We ran r²SCAN+rVV10 on CdAg₂SiTe₃S (Cm, No. 8) and found that its K/G is 3.29, its longitudinal sound velocity v_L is 3.43 km s⁻¹, its shear wave velocity is 1.59 km s⁻¹, its average speed of sound is 1.80 km s⁻¹, its Debye temperature T_D is 175 K and its minimal lattice thermal conductivity (k_min) is 0.40 W m-1 K-1.

We ran HSE06+D3(BJ) on C₂F₆Hg₂O₆S₂ (P1̄, No. 2) (at 3 GPa) and found that its calculated bandgap is 4.90 eV.

When AuAgCo₄Hf₂ (I4/mmm, No. 139) is calculated with r2SCAN, the mean density of states in a window of roughly ±0.4 eV centred on E_F is 0.426 states/eV per atom, the spin polarization ratio near the Fermi energy is -58.84 %, the highest Gamma-point phonon wavenumber of the calculated cell is 250.5 cm^-1, the largest local magnetic moment (spin contribution) is 0.793 μB and the mixing energy relative to HfCo₂Au and HfCo₂Ag in the P4/mmm structure is -0.547 meV/atom.

We ran r²SCAN+rVV10 on C30H34Co2N4O8 (P-1) and found that its elastic stiffness C24 is 0.7 GPa, its elastic stiffness C25 is -3.5 GPa, its elastic stiffness C26 is -4.7 GPa, its elastic stiffness C34 is -0.4 GPa, its elastic stiffness C35 is -1.0 GPa and its elastic stiffness C36 is -3.3 GPa.